Simulation summary

formula & space group & theory & result \\
\hline
Rh2O3(II)-type aluminium oxide & - & SevenNet-0 (machine-learned potential) & volume of the conventional unit cell 171.4 Å³; number of atoms in the cell 20 \\
cubic Mg$_6$Tl$_2$N & No. 225 & WC & volume of the conventional unit cell 706.4 Å³; number of formula units Z 4 \\